Calculations on ordered PbTe₀.₈Se₀.₂ (space group I4/mmm) with r2SCAN+rVV10 yield a Se-site V_zz of 1.18 ×10²¹ V/m² and an EFG asymmetry parameter η at the Se site of 0.00.
With r2SCAN meta-GGA, we obtain for the copper germanide CuGe (space group P6₃/mmc) a Re ε_r at 633 nm wavelength of -33 and an imaginary part of the dielectric function at 633 nm of 25.
With r2SCAN and HSE06, we obtain for LaMnSbO (space group P4/nmm) a max. polar LO freq. of 501 1/cm.
With DFT (PBEsol), we obtain for the zirconium platinum gallium antimonide Zr₂Pt₂GaSb (space group I4̄2d) (remark: doubtful) an ε(0) of 22.